Simulation summary

rhombohedral LiCuAl$_{2}$O$_{4}$ (R$\bar{3}$m, no. 166), m/n superlattice, m = 1, n = 1 by SOGGA -> calculated band-gap energy 1.74 eV
Tl2Dy2NpS6 (C2/m) by hybrid DFT (HSE06) (remark: 4f levels left out) -> calculated band-gap energy 2.18 eV